Formula & Space group & Functional & Lowest mode Grüneisen parameter among Γ-point phonons above 50 cm⁻¹ & Grüneisen constant of the highest-wavenumber vibration at the Brillouin zone centre & Pressure coefficient of the highest-frequency Raman mode [cm⁻¹ per GPa] & Pressure coefficient dν/dP of the highest optical mode at Γ [cm⁻¹ per GPa] & Maximum phonon frequency ω_max at the Gamma point (no NAC) [cm⁻¹] & Hydrostatic bulk modulus [GPa] \\
\hline
Ag2HgSnTeSe3 & Cm & r2SCAN+rVV10 & -1.00 & 1.47 & 8.62 & 8.62 & 229 & 39 \\